Computed values

ordered Ge0.5Si0.5 (Pmma) | r²SCAN + spin-orbit coupling | valence-band spin-orbit splitting ΔSO: 0.18 eV | valence-band spin splitting Δv: 0.00 meV | linear-in-k valence-band spin-splitting parameter: 0.00 eV Å | conduction-band spin splitting: 0.00 meV | spin-splitting parameter α of the conduction band: 0.00 eV Å
Ti3Rh4Ga (Pmma) | r²SCAN | ⟨q_Bader⟩(Ti): 1.48 e | ⟨q_Bader⟩(Rh): -1.19 e | ⟨q_Bader⟩(Ga): 0.31 e
CaScSe2 (P4/mmm) | r²SCAN | D_calc: 4.389 g/cm^3 | average distance from each atom to its closest neighbor: 2.843 angstrom | a: 4.021 angstrom | lattice constant c: 5.686 angstrom | mean bond length between the Sc site and its 6 nearest neighbours: 2.843 angstrom
La2IrSn8 (P4/mmm) | r²SCAN | mean atomic volume: 25.8 Å³/atom
CaZnTi2O6 (C2/c) | r²SCAN | avg. on-site spring constant k of Ca: 113 N/m | avg. on-site spring constant k of Zn: 180 N/m | avg. on-site spring constant k of Ti: 503 N/m | avg. on-site spring constant k of O: 220 N/m
CuTe(001) (Pmmn) with a ZrC(100) (Fm-3m) overlayer | r²SCAN+rVV10 | work of interfacial separation: 0.500 J/m² | shortest nearest-neighbour distance across the interface: 3.24 angstrom | contact potential across the interface: -0.598 eV
Sr3NiRu2O9 (P-3m1) | r²SCAN+U | hull distance: 0.0 meV per atom | D_calc: 6.10 g/cm^3
D03 Fe3Ga (Fm-3m) | HSE | N(E) within ~0.2 eV of EF: 0.341 states/eV per atom | electron spin polarization in an energy window around EF: -36.19 % | maximum atom-resolved spin moment: 3.215 μB [experimental value: ordered moment = 2.18 μB (for Fe, 298 K, site D)]
CaCoZnP (P4/nmm) | r²SCAN | electric field gradient Vzz at Ca: -1.84 ×10²¹ V/m² | Ca quadrupolar asymmetry parameter ηQ: 0.00 | modulus of the calcium nuclear quadrupole coupling e²Qq/h: 1.82 MHz | frequency of the uppermost Ca NQR line: 0.390 MHz | electric field gradient Vzz at Co: -0.89 ×10²¹ V/m² | Co quadrupolar asymmetry parameter ηQ: 0.00
MgCd4Se5 (I-4), holes | HSE06 + spin-orbit coupling | Seebeck coefficient at 900 K and a carrier concentration of 1e+18 cm⁻³: 684 μV/K | Seebeck coefficient at 900 K and a carrier concentration of 1e+19 cm⁻³: 486 μV/K | Seebeck coefficient at 900 K and a carrier concentration of 1e+20 cm⁻³: 293 μV/K | Seebeck coefficient at 900 K and a carrier concentration of 1e+21 cm⁻³: 127 μV/K
P2S7 (P2_1/c), electron carriers | HSE06 + spin-orbit coupling | Seebeck coefficient at 300 K and a carrier concentration of 1e+18 cm⁻³: -607 μV/K | Seebeck coefficient at 300 K and a carrier concentration of 1e+19 cm⁻³: -409 μV/K | Seebeck coefficient at 300 K and a carrier concentration of 1e+20 cm⁻³: -214 μV/K | Seebeck coefficient at 300 K and a carrier concentration of 1e+21 cm⁻³: -47 μV/K
InSn3 (I4/mmm) | MS1 | mean atomic volume: 26.4 Å³/atom
ScHfPd2Al4 (Amm2) | r²SCAN | ε″ (interband, 0.5 eV): 26 | ε″ (interband, 0.75 eV): 24 | ε″ (interband, 1 eV): 36 | ε″ (interband, 1.25 eV): 38 | ε″ (interband, 1.5 eV): 29 | ε″ (interband, 2 eV): 20
3C-SiC (F-43m), C vacancy next to a H interstitial defect | HSE | binding energy of the complex for EF at midgap (> 0 is attractive): 1.22 eV | binding energy of the complex for EF at the CBM (> 0 is attractive): 1.76 eV | binding energy of the complex for neutral defects (> 0 is attractive): 2.73 eV
K2Ca2WO6 (C2/m) | r²SCAN | electron DOS effective mass: 2.7 m_0 | conduction-band effective DOS at 300 K: 1.1e+20 cm^-3 | energy separation between the two lowest conduction bands: 0.17 eV | mh: 4.3 m_0 | hole density-of-states effective mass: 5.3 m_0 | effective valence band density of states (300 K): 3e+20 cm^-3
K3Pa2NpN6 (C2/m) | r²SCAN | electron m* (∥ b): 6.5 m_0 | effective mass mn* for electrons 2° away from the a axis: 16 m_0